PBEsol gives orthorhombic MgNi3Si2 (Imm2) a volume of the unit cell (24 atoms) of 307.7 Å³. PBEsol gives orthorhombic Br10Cl2CsIr2Rb3 (Pmm2) a conventional cell volume of 545.0 Å³ and a number of formula units Z of 1. LAK gives cubic NZr a cell volume (8 atoms) of 98.87 Å³. SCAN predicts that monoclinic Cd2CuInS4 (Cm) has a unit cell volume (Z = 2) of 368.8 Å³. HSE06 gives triclinic CdMn4O24Sb4Sr7 (P1) a unit cell volume of 493.2 Å³ and a number of formula units Z of 1. PW91 predicts that Cs2I6Sn double perovskite has a unit cell volume (Z = 4) of 1733 Å³. r²SCAN predicts that stannite-type Cu2Se4SnZn has a unit cell volume (16 atoms) of 369.6 Å³ and a volume per atom of 23.10 Å³. PBEsol predicts that ZrNi4Ag (F-43m) has a cell volume of 306.9 Å³ and a number of atoms in the cell of 24. r2SCAN+D4 predicts that triclinic C4Cl8N2 (P-1) has a unit cell volume of 297.4 Å³ and a number of formula units Z of 1. PET-OMAD-S (machine-learned potential) predicts that Ti3TaAl4 (C2/m) has a unit cell volume (Z = 2) of 253.8 Å³. vdW-DF-cx gives HgZnSe2 (P3m1) a cell volume of 321.0 Å³ and a number of formula units Z of 3. r2SCAN+rVV10 gives B3 MgTe a cell volume of 267.3 Å³, a number of atoms in the cell of 8 and a volume per atom of 33.41 Å³. PBE predicts that Cs2Li3YO4 (Ibam) has a volume of the conventional unit cell (40 atoms) of 698.0 Å³. r2SCAN+rVV10 predicts that BiAs3O6 (P-3) has a conventional cell volume (Z = 2) of 342.6 Å³. RPBE gives rhombohedral FeO6RuTi2 (R3) a unit cell volume (hexagonal axes) of 324.3 Å³ and a number of formula units Z of 3. SevenNet-0 (machine-learned potential) predicts that monoclinic ordered Cu2Zn0.5Hg0.5SnSe3Te (Cm) has a unit cell volume of 835.8 Å³ and a number of atoms in the cell of 32. PBEsol gives rocksalt MnO a unit-cell volume of 83.04 Å³, a number of formula units Z of 4 and a volume per atom of 10.38 Å³. PET-OMat-S (machine-learned potential) gives Zr2Rh4NiPd (Cmmm) a unit-cell volume of 243.9 Å³, a number of formula units Z of 2 and a volume per atom of 15.24 Å³. r2SCAN+D3(BJ) predicts that rhombohedral AgBrCaTe (R-3m) has a unit cell volume (hexagonal axes, 24 atoms) of 697.3 Å³. PBEsol gives tetragonal Cu2La2Mg (P4/mbm) a unit cell volume (Z = 2) of 235.9 Å³. PET-OMAD-S (machine-learned potential) gives La2YScGa4 (P4/mmm) a volume of the conventional unit cell of 180.7 Å³, a number of atoms in the cell of 8 and a volume per atom of 22.58 Å³. r²SCAN predicts that full-Heusler Co2FeSn has a volume of the conventional unit cell of 211.8 Å³, a number of atoms in the cell of 16 and a volume per atom of 13.24 Å³. r²SCAN gives trigonal Si7Zr10 (P-31m) a volume of the conventional unit cell of 322.0 Å³ and a number of formula units Z of 1. r²SCAN gives monoclinic BiScSe3 (P21/m) a unit cell volume of 302.1 Å³, a number of atoms in the cell of 10 and a volume per atom of 30.21 Å³.